Computed values

Pm-3n W(111) on Pbcn W2C(101) | r²SCAN+rVV10 | interfacial work of separation 6.19 J m-2 | shortest interatomic distance across the interface 2.17 Å | interfacial contact potential -0.0977 eV
LiBaGdS3 (space group #63) | r²SCAN | volume per atom 24.1 A^3/atom
FeNi2 (space group Cmmm) | r²SCAN | ΔE_f -0.11 eV per atom
RbBaVS4 (space group #11) | r²SCAN+rVV10 | incompressibility 19 GPa
Mg2Pd2Al (space group #71) | r²SCAN | resistivity × MFP, worst axis 18.7 ×10⁻¹⁶ Ω m²
Ge3Si2C (space group #119) | GFN1-xTB (tight binding) (remark: without LO-TO splitting) | highest-frequency Γ mode without LO–TO splitting 436 cm-1
Mg4RhAg3 (space group #123) | r²SCAN | ε_2^inter(0.5 eV) 93 | ε_2^inter(0.75 eV) 60 | ε_2^inter(1 eV) 36 | ε_2^inter(1.25 eV) 24 | ε_2^inter(1.5 eV) 17 | ε_2^inter(2 eV) 11
Ge/Zn0.1875Mg0.8125S, (110) orientation, at the in-plane lattice constant of Ge | HSE06 + spin-orbit coupling | VBO (Ge − Zn0.1875Mg0.8125S) 2.993 eV | computed energy gap of Ge 0.716 eV | computed energy gap of Zn0.1875Mg0.8125S 4.110 eV
Rb4SnO4 (space group #2), electron carriers | HSE06 + spin-orbit coupling | peak τ-scaled power factor σS²/τ at 300 K 2.7 ×10¹⁰ W/(m K² s) | peak τ-scaled power factor σS²/τ at 600 K 7.4 ×10¹⁰ W/(m K² s) | peak τ-scaled power factor σS²/τ at 900 K 13 ×10¹⁰ W/(m K² s)
SnGaF5 (space group #15), Bi atom occupying a Sn lattice site (Bi_Sn), 1 of 4 replaced | LDA (remark: doubtful: it includes the strain energy of another functional's geometry) | ΔE_sub 1.42 eV
EuRhIn (space group Pnma) | r²SCAN | incompressibility 78 GPa
Rb2CoF4 (space group #139), (114) surface plane, terminated by RbF over half a layer of F and Co, from the bulk band edges | r²SCAN+U | CBM depth below vacuum 1.28 eV
LaRhPtAl2 (space group #129) | r²SCAN | elastic constant C11 176 GPa | elastic constant C12 107 GPa | elastic constant C13 94.0 GPa | elastic constant C33 180 GPa | elastic constant C44 36.9 GPa | elastic constant C66 38.7 GPa
BaCu2TiTe3Se (space group #1) | GGA-PBEsol (remark: without LO-TO splitting) | highest-frequency Γ mode without LO–TO splitting 307 cm-1
FeIr3 (space group #44) | r²SCAN | electron occupation of the 3d subshell per iron atom 6.5 | Fe 3d-band center vs. E_F (occupied states) -3.63 eV | electron occupation of the 5d subshell per iridium atom 7.9 | Ir 5d-band center vs. E_F (occupied states) -3.92 eV
BaMnBr4 (space group I41/amd) | r²SCAN+U+rVV10 shifted to the HSE06 gap | ordinary-ray index of refraction at a wavelength of 589 nm 1.75 | n_c(589 nm) 1.80
Mg2ZrS4 (space group #91) | r²SCAN | mean atoms-in-molecules (AIM) charge on Mg 1.70 e | mean atoms-in-molecules (AIM) charge on Zr 2.26 e | mean atoms-in-molecules (AIM) charge on S -1.41 e
V2WS6 (space group #12) | r²SCAN+rVV10 | electron occupation of the 3d subshell per vanadium atom 3.8 | V 3d-band center vs. E_F (occupied states) -2.74 eV | electron occupation of the 5d subshell per tungsten atom 4.9 | electron occupation of the 3p subshell per sulfur atom 4.4 | S 3p-band center vs. E_F (occupied states) -3.57 eV
TaS2 (space group R-3m) | mBEEF | DOS within ~0.4 eV of E_F 0.451 states/eV per atom
C20H22N2NiO10S2 (space group #2) | r²SCAN+rVV10 | incompressibility 21 GPa
Cs2Sr2BiSb (space group P4mm), at 300 K | r²SCAN+rVV10 | frequency below which phonons contribute 50% of κ_L in 100 nm grains 36 cm-1 | frequency below which phonons contribute 90% of κ_L in 100 nm grains 122 cm-1
Cd5Hg3Se6Te2 (space group R3m), -1.5% uniaxial strain along [1-100] | r²SCAN | a 4.387 Å | lattice constant c 86.85 Å | mass per unit volume 6.441 g/cm³ | mean nearest-neighbour distance 2.687 Å | maximum first-shell bond length around tellurium 2.835 Å | average transverse strain 0.547 %
Ba2Cu (space group #62) | r²SCAN+rVV10 | cohesive energy E_c 2.85 eV per atom | mass per unit volume 4.27 g/cm³
Sr3PN (space group Pm-3m), electrons | HSE06 + spin-orbit coupling | Seebeck coefficient at 900 K and a carrier concentration of 1e+18 cm⁻³ -582 uV/K | Seebeck coefficient at 900 K and a carrier concentration of 1e+19 cm⁻³ -385 uV/K | Seebeck coefficient at 900 K and a carrier concentration of 1e+20 cm⁻³ -200 uV/K | Seebeck coefficient at 900 K and a carrier concentration of 1e+21 cm⁻³ -74 uV/K
BeZn3TeS3 (space group R3m), Cm order with 50% unlike pairs | GGA-PBEsol | volume per atom 19.8 A^3/atom
Ag2MnV2Te6 (space group C2/m) | r²SCAN+rVV10 | silver 4d density of states at the Fermi energy per eV per silver atom 0.044 | manganese 3d density of states at the Fermi energy per eV per manganese atom 0.17 | vanadium 3d density of states at the Fermi energy per eV per vanadium atom 0.68 | tellurium 5s density of states at the Fermi energy per eV per tellurium atom 0.007 | tellurium 5p density of states at the Fermi energy per eV per tellurium atom 0.29
ordered Si0.5Ge0.1Sn0.4 (space group #160), at 2 GPa | HSE06 (remark: doubtful) | computed band gap 0.31 eV
Nb2VCo9 (space group #123) | r²SCAN | ε_2^inter(0.5 eV) 30 | ε_2^inter(0.75 eV) 27 | ε_2^inter(1 eV) 28 | ε_2^inter(1.25 eV) 40 | ε_2^inter(1.5 eV) 51 | ε_2^inter(2 eV) 50
MgAl2(PO4)2(OH)2·8H2O (space group #2) | HSE06 | computed band gap 7.00 eV
CuZnW2O8 (space group #1) | r²SCAN | incompressibility 124 GPa
Ti3GaO (space group #63) | LDA | shear modulus of elasticity 83 GPa | E-modulus 214 GPa
K4GeSe4 (space group #218), N atom occupying a Se lattice site (N_Se), Wyck. 8e, frac. coords [0.4, 0.4, 0.4] | r²SCAN+rVV10 with HSE06 band edges | zero-phonon line energy E_ZPL for capture of a hole by the defect with charge -1 1.89 eV | reorganization energy for hole capture by the q = -1 defect 0.77 eV | average phonon energy ⟨ħω⟩ for hole trapping at a defect of charge -1 32 meV | HR factor S, lower limit (h⁺ capture, charge state -1) 23.6 | ΔE_b (classical, nonradiative hole capture, q = -1) 0.41 eV | emission peak energy for radiative hole capture in charge state -1 1.13 eV